Simulation summary

[MACE-MPA-0 (machine-learned potential)] MnSiSb2 [P3m1] (remark: doubtful: it relaxed to a cell whose proportions differ from the given one's by over 8%): unit cell volume = 116.1 Å³, number of formula units Z = 1, volume per atom = 29.02 Å³
[PET-OMAD-S (machine-learned potential)] ordered MgGe2TeS0.5Se1.5 [Cm, #8]: volume of the unit cell = 543.7 Å³, number of atoms in the cell = 24
[r²SCAN+D4] γ-GeSe [P6_3mc, #186]: volume of the unit cell (Z = 4) = 191.6 Å³, volume per atom = 23.95 Å³
[GGA-PBE] ZrRuN2 [R-3m]: unit cell volume (hexagonal axes, 12 atoms) = 128.1 Å³